First-principles data

| Formula | Space group | Theory | Result |
|---|---|---|---|
| RuPd₂Pt₆ | Immm, orthorhombic | DFT-PBEsol | cell volume V (Z = 2) 265.0 Å³ |
| TiW₃ | Immm, orthorhombic | DFT-PBEsol | unit cell volume 124.4 Å³; number of formula units Z 2 |
| rubidium fluoroborate | I4₁/amd, tetragonal | DFT-r2SCAN | volume of the unit cell 355.2 Å³; number of formula units Z 4; volume per atom 14.80 Å³ |
| L11 NiCu | R3̄m, rhombohedral | DFT-PBEsol | conventional cell volume (hexagonal axes) 64.48 Å³; number of atoms in the cell 6 |
| Yb₄Bi₃ | I4̄3d, cubic | DFT-PBEsol | conventional cell volume (Z = 4) 824.0 Å³ |
| K6IrCrF12 | R-3m | DFT-PBE | cell volume (hexagonal axes, Z = 3) 1075 Å³ |
| SrPdSn3 | I4mm | DFT-r2SCAN | volume of the conventional unit cell 263.4 Å³; number of atoms in the cell 10 |
| Pd₂AsTe₃ | P3̄m1, trigonal | HISS | cell volume 277.4 Å³; number of formula units Z 2 |
| Ge2BiSbS5 | Cm | DFT-r2SCAN | unit-cell volume (18 atoms) 448.4 Å³ |
| MgCdSn₂P₄ | I4̄, tetragonal | DFT-r2SCAN | cell volume V (16 atoms) 404.0 Å³ |
| Zr₃ZnAl₂ | P4/mmm, tetragonal | r²SCAN+rVV10+SOC | conventional cell volume (Z = 1) 112.6 Å³ |
| Cs₄Ge(P₂Se₆)₂ | Pca2₁, orthorhombic | r²SCAN0 | unit cell volume 2869 Å³; number of formula units Z 4; volume per atom 34.16 Å³ |
| bcc molybdenum | - | DFT (LDA) | unit cell volume 30.20 Å³; number of atoms in the cell 2; volume per atom 15.10 Å³ |
| argentous oxide | Cmcm, orthorhombic | DFT-PBEsol | cell volume V 182.8 Å³; number of atoms in the cell 12; volume per atom 15.23 Å³ |
| ZnCd₃O₄ | P4̄3m, cubic | revPBE | unit cell volume 127.9 Å³; number of formula units Z 1 |
| K₂PdS₂ | Immm, orthorhombic | HSE06+D3 | volume of the conventional unit cell 226.1 Å³; number of formula units Z 2 |